- Ba2AmTiO6 (P4/mmm): HSE06 with independent particles, at long wavelengths zero-frequency IPA birefringence from the HSE06 band structure 0.037, zero-frequency refractive index n(0) from HSE06 bands in the IPA 2.15